Compound; Space group; Theory; Remark; Result
ordered LiMg0.25Cd0.5Zn0.25TeBr; Pmc21; DFT-r2SCAN; -; "cell volume V (32 atoms) 951.0 Å³; volume per atom 29.72 Å³"
Ni4Zn; I4/m; DFT-r2SCAN; -; unit cell volume (10 atoms) 109.1 Å³
Pd5Te3; P2; r2SCAN+rVV10; -; unit cell volume (32 atoms) 653.8 Å³
CoFe5GaGe; P4/mmm; DFT-r2SCAN; -; "volume of the conventional unit cell 97.52 Å³; number of atoms in the cell 8"
CuPdAl2O4; R-3m; DFT-r2SCAN; -; unit cell volume (hexagonal axes, 24 atoms) 243.1 Å³
O6PbRuSc2; R3; HISS; -; "cell volume V (hexagonal axes) 376.0 Å³; number of formula units Z 3"
NiTi; R-3m; DFT (LDA); doubtful: it relaxed to a cell whose proportions differ from the given one's by over 8%; cell volume (hexagonal axes, Z = 3) 76.73 Å³
C2Nb2Ti; Immm; DFT-PBEsol; -; "unit-cell volume 126.1 Å³; number of atoms in the cell 10"
CoFe3O6; P1; r2SCAN+U; -; unit cell volume (Z = 2) 216.6 Å³
SrFeN2; P-1; r2SCAN+rVV10; -; unit cell volume (16 atoms) 225.8 Å³
Cl2NbSe2; C2/m; HSE06+D3; -; volume of the conventional unit cell (20 atoms) 440.2 Å³
α-quartz O2Si; -; DFT-PBEsol; -; "cell volume (Z = 3) 116.1 Å³; volume per atom 12.90 Å³"